Computed values

According to r²SCAN, monoclinic Eu2 O6 Ta1 Tm1 (C2/m, no. 12) has a first-neighbor distance r(Ta–O) of 2.00 Å, a first-neighbor distance r(Tm–O) of 2.19 Å and a first-neighbor distance r(Eu–O) of 2.47 Å.
According to r2SCAN+rVV10, monoclinic Ac1 S4 U1 (C2/c, no. 15) has a first-neighbor distance r(U–S) of 2.45 Å and a first-neighbor distance r(Ac–S) of 2.97 Å.
At the r²SCAN level, tetragonal As4 Ge1 Y5 (I4/m, no. 87) shows a first-neighbor distance r(Y–As) of 2.89 Å and a first-neighbor distance r(Y–Ge) of 2.91 Å.
At the r²SCAN level, tetragonal Cu1 Sr1 Zn6 (P4/mmm, no. 123) shows a first-neighbor distance r(Cu–Zn) of 2.49 Å, a distance between nearest zinc atoms of 2.56 Å and a first-neighbor distance r(Sr–Zn) of 3.25 Å.
According to r²SCAN, AgCrSe2 (R-3m) has a first-neighbor distance r(Cr–Se) of 2.57 Å and a first-neighbor distance r(Ag–Se) of 2.88 Å.
At the r²SCAN level, orthorhombic F8 Hg1 Li2 Mg1 (Cmmm, no. 65) shows a first-neighbor distance r(Li–F) of 1.91 Å, a first-neighbor distance r(Mg–F) of 1.92 Å and a first-neighbor distance r(Hg–F) of 2.06 Å.
According to r²SCAN, hexagonal Ca1 Pd2 Zn9 (P6/mmm, no. 191) has a first-neighbor distance r(Pd–Zn) of 2.49 Å and a distance between nearest calcium atoms of 2.98 Å.
At the r2SCAN+rVV10 level, monoclinic Ag2 Ce1 S4 Tl2 (C2/m, no. 12) shows a first-neighbor distance r(Ag–S) of 2.50 Å, a first-neighbor distance r(Ce–S) of 2.76 Å and a first-neighbor distance r(Tl–S) of 3.21 Å.
According to r²SCAN, orthorhombic Ca1 Mn1 N3 (Cmcm, no. 63) has a distance between nearest nitrogen atoms of 1.25 Å, a first-neighbor distance r(Mn–N) of 1.76 Å and a first-neighbor distance r(Ca–N) of 2.46 Å.
At the r²SCAN level, orthorhombic Be1 Se2 Zn1 (Pna2_1, no. 33) shows a first-neighbor distance r(Be–Se) of 2.23 Å and a first-neighbor distance r(Zn–Se) of 2.44 Å.
At the r²SCAN level, orthorhombic Al1 Au14 Cr1 (Amm2, no. 38) shows a first-neighbor distance r(Au–Al) of 2.61 Å, a first-neighbor distance r(Cr–Au) of 2.82 Å and a distance between nearest gold atoms of 2.83 Å.
At the r2SCAN+rVV10 level, monoclinic Na1 Rb3 Te6 U2 (C2/m, no. 12) shows a first-neighbor distance r(U–Te) of 3.08 Å, a first-neighbor distance r(Na–Te) of 3.25 Å and a first-neighbor distance r(Rb–Te) of 3.54 Å.
According to r2SCAN+rVV10, tetragonal Cl6 Cs2 Cu1 Pd1 (I4/mmm, no. 139) has a first-neighbor distance r(Cu–Cl) of 2.26 Å, a first-neighbor distance r(Pd–Cl) of 2.39 Å and a first-neighbor distance r(Cs–Cl) of 3.51 Å.
According to r2SCAN+rVV10, monoclinic C14H13N3O (P2_1, no. 4) has a first-neighbor distance r(C–H) of 1.08 Å, a distance between nearest nitrogen atoms of 1.33 Å, a first-neighbor distance r(C–N) of 1.35 Å, a first-neighbor distance r(C–O) of 1.35 Å and a distance between nearest carbon atoms of 1.38 Å.
According to r²SCAN, rhombohedral Cu2 Ge1 Pt2 (R-3m, no. 166) has a distance between nearest copper atoms of 2.42 Å, a first-neighbor distance r(Cu–Ge) of 2.53 Å and a first-neighbor distance r(Pt–Ge) of 2.54 Å.
At the r²SCAN level, monoclinic F3 H1 Pb1 (P2_1/m, no. 11) shows a first-neighbor distance r(H–F) of 1.04 Å and a first-neighbor distance r(Pb–F) of 2.50 Å.